DFT results

compound  symmetry  system  method  remark  result
orthorhombic Mg₂LaYZn₄In₂  No. 21  -  HSE06  -  average DOS within approximately ±0.4 eV of the Fermi level 0.436 states/eV per atom; Voigt–Reuss–Hill shear modulus 32.06 GPa; E_VRH 81.85 GPa; maximum zone-centre phonon frequency ω_max of the modelled cell 259.3 cm^-1; MgLaZn₂In–MgYZn₂In mixing energy (I-4m2 endmembers as reference) 2.679 meV atom⁻¹; Poisson's ratio (Hill) 0.277
ε-GaTe  P-6m2  -  r²SCAN and r²SCAN+rVV10  -  n (E ⊥ c) 3.051; n_c 2.654
rhombohedral VSi₄C₅  No. 160  -  r²SCAN  -  average DOS within approximately ±0.2 eV of the Fermi level 0.136 states/eV per atom; spin polarization P close to the Fermi level 71.12 %; largest on-site spin moment 0.772 Bohr magnetons
triclinic ordered Ga₀.₅Al₁.₅O₃  No. 2  Al-site vacancy (VAl), Wyck. 2i, x/a = 0.32, y/b = 0.08, z/c = 0.68  HSE06  further charges may be stable  E_ZPL (electron capture, initial charge -2) 3.58 eV; Franck-Condon shift d_FC for capture of an electron by a center of charge -2 1.37 eV; mean phonon energy E_ph for capture of an electron by the -2 charge state 70 meV; HR factor S, lower limit (e⁻ capture, charge state -2) 19.5; classical ΔE_b for nonradiative electron capture at charge -2 0.89 eV; luminescence peak if a centre of charge -2 captures an electron radiatively 2.21 eV